First-principles data

PdSO₄ (palladium sulfate) (C2/c, monoclinic), V_Pd defect | r2SCAN with HSE06 band edges (remark: further charges may be stable) | (−1/−2) charge transition level above the VBM: 2.13 eV | (−1/−2) charge transition level below the CBM: 1.02 eV